{"formula": "rhombohedral Ba4CaCl10", "sg": "R-3m", "xc": "r2SCAN+rVV10", "hole mass (in the ab plane) [m_e]": 4.3}
{"formula": "shandite-type Co3InS2Sn", "xc": "DFT (r2SCAN)", "hole mass (in the ab plane) [m_e]": 1.4, "hole mass (along c) [m_e]": 0.63}
{"formula": "orthorhombic Rb3Te4Tl", "sg": "Immm", "xc": "r2SCAN+rVV10", "hole mass (along b) [m_e]": 0.84, "hole mass (along a) [m_e]": 2.1, "hole mass (along c) [m_e]": 7.0}
{"formula": "orthorhombic Cl3Cs", "sg": "Pnma", "xc": "r2SCAN+rVV10", "hole mass (along c) [m_e]": 2.1, "hole mass (along a) [m_e]": 2.2, "hole mass (along b) [m_e]": 25}
{"formula": "orthorhombic MnO4Sb", "sg": "Pnc2", "xc": "r2SCAN+U", "hole mass (along b) [m_e]": 4.8, "hole mass (along c) [m_e]": 5.4, "hole mass (along a) [m_e]": 12}
{"formula": "tetragonal AgCoF6Sr", "sg": "P42nm", "xc": "r2SCAN+U", "hole mass (in the ab plane) [m_e]": 4.1}
{"formula": "tetragonal CsI2K2ORb", "sg": "I4mm", "xc": "r2SCAN+rVV10", "hole mass (in the ab plane) [m_e]": 1.7}
{"formula": "tetragonal CuNaSe", "sg": "P4/nmm", "xc": "DFT (r2SCAN)", "hole mass (in the ab plane) [m_e]": 0.55, "hole mass (along c) [m_e]": 2.8}